Simulation summary

Ga3 Hg3 I3 Se2 Te1 (space group P31m) by r2SCAN+D3(BJ) => ΔH<sub>f</sub> -0.50 eV atom⁻¹
sodium metagallate (space group Pna2<sub>1</sub>), v<sub>Ga</sub> by r2SCAN with HSE06 band edges (remark: further charges may be stable) => no. of unpaired electrons for defect charge +3 0.00, no. of unpaired electrons for defect charge +2 1, no. of unpaired electrons for defect charge +1 0.00, no. of unpaired electrons for defect charge 0 1, no. of unpaired electrons for defect charge -2 1, no. of unpaired electrons for defect charge -3 0.00
Cu1 F6 K2 Li1 (space group Fm-3m) by hybrid DFT (HSE06) => calculated smallest direct band-gap energy E<sub>g</sub>,dir 4.03 eV
Bi1 Sc2 Se5 (space group C2/m) by r2SCAN+rVV10 => calculated bandgap energy 1.08 eV
Ag1 Si1 Y1 (space group P-62m) by r2SCAN with spin–orbit coupling (remark: The undoped crystal's own electrons and holes change the coefficient by 10 μV/K or more up to 10²⁰ per cm³ at 300 K, up to 10²¹ at 600 K and up to 10²¹ at 900 K, and the second set's often at heavier doping and lower temperature too. Those values, of which some even have their sign reversed, hang on the overlap, and on giving electrons and holes the same relaxation time. r2SCAN can close a real gap. HSE06 gives these bands no gap) => σ/τ at zero doping and T = 300 K 34 ×10¹⁸ per Ω m s, σ/τ at zero doping and T = 600 K 39 ×10¹⁸ per Ω m s, σ/τ at zero doping and T = 900 K 44 ×10¹⁸ per Ω m s
Ag1 As1 Pt1 S2 (space group Cmc2<sub>1</sub>) by DFT (r2SCAN) => highest polar longitudinal optical phonon frequency 377 1/cm
Nb2W4Mo3 (space group P-3m1), (10-10) surface, 7.8 Å film by hybrid DFT (HSE06) => calculated bandgap energy 0.00 eV
Ca1 Rh2 Y1 Zn1 (space group Imm2), (001) surface, outermost layer Ca, subsurface Rh<sub>2</sub>Zn and, on the other side, outermost layer Y, subsurface Rh<sub>2</sub>Zn by DFT (r2SCAN) => γ<sub>avg</sub> 1.09 J/m^2, mean direction-averaged surface stress (tensile positive) 2.0 N/m